Calculated properties

compound; symmetry; system; theory; remark; result; measured
Li2PaRuO6; R-3; -; HSE06; -; computed smallest direct gap 2.58 eV; -
Sc3Se4; Cmmm; -; r2SCAN; -; enthalpy of formation -1.96 eV per atom; -
w-BN; P63mc; -1.2% uniaxial strain along [11-20]; HSE06+BSE; -; "Eb^exc of the direct-exciton ground state 0.518 eV; BSE refractive index at 589 nm 2.200"; "unstrained BN (hexagonal, P63/mmc): exciton binding energy = 130 meV; unstrained BN (zincblende, F-43m): refractive index = 2.1"
α-MgAgSb; -; -; r2SCAN; -; "maximum squared thickness-shear coupling factor 0.5 %; maximum clamped-film piezoelectric constant e31,f 0.23 C m⁻²; maximum energy harvesting figure of merit 0.18 GPa"; -
LiSi3As3; P6_3/m; -; r²SCAN+rVV10; -; net magnetization 0.00 μB per atom; -
TaV3P2; I4mm; -; r2SCAN; -; enthalpy of formation -0.80 eV per atom; -
MgZr3P; Pm-3m; -; MACE-MPA-0 (machine-learned potential); -; lowest zone-center optical phonon frequency (negative if imaginary) 40.74 cm^-1; -
FeCrTeO6; Cmmm; -; r2SCAN; -; net magnetization 0.00 μB per atom; -
MnAgF6; R-3; -; r2SCAN; "doubtful; without LO-TO splitting"; top zone-centre optical mode 599 cm^-1; -
Sr2Cu5Zn4; Fmmm; -; r2SCAN; -; "nearest-neighbour bond length d(Cu–Zn) 2.47 Å; nearest-neighbour bond length d(Sr–Zn) 3.14 Å"; -
LiCa4P3N6; Im-3m; -; r2SCAN; -; lowest zone-center optical phonon frequency (negative if imaginary) -639.3 cm^-1; -
Ti7Mn8AlH2; P4/mmm; -; r2SCAN; -; "modulus of elasticity in shear 52 GPa; Young's modulus (Y) 122 GPa"; -
Cs3CuCd2Cl9; C2/m; -; r²SCAN+U+rVV10; -; "n(Cl 3p) per atom summed over filled states 5.7; occupied Cl 3p band center relative to the valence band maximum -1.52 eV"; -
Na3Sr7Pt2; Cmmm; -; r2SCAN; -; "unscreened Drude ħω_p 2.81 eV; lowest of the three principal unscreened plasma energies 2.43 eV; energy of the lowest plasmon mode 5.39 eV; −ε′/ε″ (633 nm) 1.5; solar absorptance of an opaque sample 35 %; visible light transmittance of a 10 nm film 64 %"; -
Al0.59Hf0.41O1.71 glass; -; -; r2SCAN; a learned potential made the glass; static dielectric constant ε0 12.852; -
LaRhAsF; P4/nmm; -; PET-MAD-S 1.6 (machine-learned potential); -; lowest zone-center optical phonon frequency (negative if imaginary) 80.26 cm^-1; -
HfZrZnIn; I4/mmm; at 10 GPa; r2SCAN; -; "unit-cell parameter a 4.213 Å; cell parameter along the c axis 16.49 Å; ρ_calc 10.21 g/cc; average nearest-neighbor distance 2.853 Å; minimum distance from In to its nearest neighbors 2.979 Å; maximum distance from In to its first-shell neighbors 3.103 Å"; -
Mg7In2Ga; P3m1; -; r2SCAN; -; "In 5s partial density of states at the Fermi level per eV per In atom 0.027; In 5p partial density of states at the Fermi level per eV per In atom 0.78; Ga 4s partial density of states at the Fermi level per eV per Ga atom 0.039; Ga 4p partial density of states at the Fermi level per eV per Ga atom 0.56"; -
SrPtIn2; Cmcm; -; r2SCAN; -; "optical reflectivity R at 450 nm 54 %; optical reflectivity R at 550 nm 48 %; optical reflectivity R at 633 nm 52 %; optical reflectivity R at 650 nm 53 %"; -
Tl4InSbCl12; P4/mmm; 121Sb Mössbauer spectrum; r²SCAN+rVV10; -; "δIS (Sb, rel. to InSb) 4.57 mm/s; e²qQ for Sb -0.67 mm/s; zz component of the Sb electric-field-gradient tensor in its principal axis system 1.53 ×10²¹ V/m²; electric field gradient asymmetry η at the antimony nucleus 0.00"; -
Cs2Li3I5; C2/m; -; r²SCAN+rVV10; -; "modulus of elasticity in shear 7.1 GPa; Young's modulus (Y) 18.3 GPa; ν 0.29; ρ_calc 4.04 g/cc; hydrostatic bulk modulus 14.2 GPa; elastic anisotropy index Aᵁ 0.46"; -
DyPaMoO6; P42nm; -; r2SCAN; -; "effective density of states in the valence band at 300 K 4.3e+20 cm⁻³; spacing between the uppermost valence band and the next one of like spin 0.00 eV; absolute energy difference between the majority- and minority-spin VBMs 2.28 eV"; -
K2NiMo2O8; Cmce; -; r²SCAN+U; -; "ΔE_hull 4 meV atom⁻¹; ρ_calc 3.46 g/cc"; -
SmScHgTl; F-43m; -; r2SCAN; 4f levels left out; density of states at the Fermi level with spin-orbit coupling 0.57 per eV per atom; -
LuGaSe2; R-3m; -; r2SCAN; -; lowest zone-center optical phonon frequency (negative if imaginary) 23.52 cm^-1; -
MoRh2 (001); Pnma; 8.2 Å film; r²SCAN+SOC; -; work function φ 4.22 eV; -
TlCrPuO6; P-31c; -; r2SCAN; -; "ΔE_hull 176 meV atom⁻¹; cohesive energy (E_coh) 4.90 eV per atom; ρ_calc 8.65 g/cc; formation energy E_f calculated with spin–orbit coupling (SOC) -2.043 eV per atom"; -
VSn2; Fddd; -; r2SCAN; -; "abs. cross section per particle volume (small sphere in water, 400–700 nm) 9.5 μm²/μm³; abs. cross section per particle volume (small sphere in water, 700–1350 nm) 3.9 μm²/μm³"; -
GaInSnOx glass (Ga:In:Sn = 56:34:10); -; -; r²SCAN with HSE06's shift; a learned potential made the glass; index of refraction at 633 nm 2.004; -
Cs2PbBr4; C2/m; +2% biaxial strain in the (010) plane, other dimensions held; PBEsol; without LO-TO splitting; top zone-centre optical mode 119 cm^-1; -
TiPd2Bi; P4/mmm; -; r2SCAN; -; "spectral width of the hyperbolic regime 0.00 eV; average interband contribution to Im(ε) in the 800–2500 nm range 24"; -
TiNi7; Fm-3m; -; r2SCAN; -; "shortest Ni–Ni bond length 2.49 Å; nearest-neighbour bond length d(Ti–Ni) 2.49 Å"; -